First-principles data

Compound, Symmetry, Method, Remark, Result
SrMg2Rh2, I4/mmm, r2SCAN meta-GGA, -, volume of the unit cell 209.8 Å³; number of formula units Z 2
TiCr3O6, R3, DFT (PBE), -, volume of the unit cell (hexagonal axes) 299.5 Å³; number of formula units Z 3
Si3(BO3)4, I-43d, r2SCAN meta-GGA, -, volume of the unit cell 1053 Å³; number of atoms in the cell 76
SnOBr2, Immm, r2SCAN+rVV10, -, volume of the unit cell 191.0 Å³; number of atoms in the cell 8; volume per atom 23.88 Å³
MgCdHgTe3, C222, r2SCAN meta-GGA, -, volume of the unit cell 835.8 Å³; number of atoms in the cell 24; volume per atom 34.82 Å³
InTiO2, C2/m, HSE06 hybrid DFT, -, volume of the unit cell (Z = 2) 113.3 Å³
NaTaF6, R-3m, PET-MAD-S 1.6 (machine-learned potential), -, volume of the unit cell (hexagonal axes) 379.6 Å³; number of formula units Z 3; volume per atom 15.82 Å³
Mg6ZnS7, R-3m, DFT (PBEsol), -, "volume of the unit cell (hexagonal axes, 42 atoms) 719.8 Å³"
GaAlNAs, Pmm2, DFT (PBEsol), -, volume of the unit cell (4 atoms) 64.02 Å³
ZrSn3S5Se3, R3m, HSE06 hybrid DFT, -, volume of the unit cell (hexagonal axes) 901.0 Å³; number of atoms in the cell 36
Mn2Ni3Si3, Pnma, r2SCAN meta-GGA, -, volume of the unit cell 390.7 Å³; number of atoms in the cell 32
TaNiCu2, P4mm, HISS, -, volume of the unit cell (4 atoms) 51.90 Å³
Ni12Pd4B, Im-3m, r2SCAN meta-GGA, -, volume of the unit cell 387.6 Å³; number of atoms in the cell 34
YCuTe2, P2/m, r2SCAN meta-GGA, -, volume of the unit cell 224.4 Å³; number of formula units Z 2
NbPt3S8, P-3m1, rev-vdW-DF2, -, volume of the unit cell (Z = 1) 225.7 Å³
RuCoNi2Si8, Cm, DFT (PBE), -, volume of the unit cell 326.9 Å³; number of atoms in the cell 24
Fe11Si, Cmmm, DFT (PBEsol), -, volume of the unit cell 258.7 Å³; number of formula units Z 2
HfRu4Pt, F-43m, SevenNet-l3i5 (machine-learned potential), -, volume of the unit cell (Z = 4) 376.3 Å³
Ba3Ir2O9, R-3c, r2SCAN+rVV10, -, volume of the unit cell (hexagonal axes) 1200 Å³; number of formula units Z 6
ordered HfGe0.5Si1.5, Amm2, r2SCAN meta-GGA, -, volume of the unit cell (12 atoms) 199.3 Å³
NiRhIr2, I-4m2, r2SCAN meta-GGA, -, volume of the unit cell (8 atoms) 106.1 Å³
TaSiAs, Pnma, r2SCAN meta-GGA, -, volume of the unit cell 193.1 Å³; number of formula units Z 4
MnFe4Al3, P4/mmm, DFT-LDA, doubtful, volume of the unit cell 86.67 Å³; number of atoms in the cell 8
Ir6Zn3ZrAl2, Immm, BLYP, -, volume of the unit cell 363.3 Å³; number of formula units Z 2; volume per atom 15.14 Å³
InAl2Sb3, P3m1, DFT (PBEsol), -, volume of the unit cell 186.1 Å³; number of atoms in the cell 6
Hf3N2, R-3c, r2SCAN meta-GGA, -, volume of the unit cell (hexagonal axes) 411.8 Å³; number of formula units Z 6
Hf3Ti3CoSeS, P-6, HISS+SOC, -, volume of the unit cell (Z = 1) 145.0 Å³
In2AlBi3, P3m1, DFT (PBEsol), -, volume of the unit cell (6 atoms) 215.1 Å³
Sc2SnSb, Cmcm, r2SCAN-L, -, volume of the unit cell (16 atoms) 393.6 Å³
Cs2SrH4, I4/mmm, r2SCAN+rVV10, -, volume of the unit cell 357.4 Å³; number of formula units Z 2; volume per atom 25.53 Å³
Cs2AuRhF6, Fm-3m, PET-MAD-S 1.6 (machine-learned potential), -, volume of the unit cell 705.9 Å³; number of atoms in the cell 40
Ca3Rh4Ge4, I-43m, r2SCAN meta-GGA, -, volume of the unit cell 432.7 Å³; number of formula units Z 2; volume per atom 19.67 Å³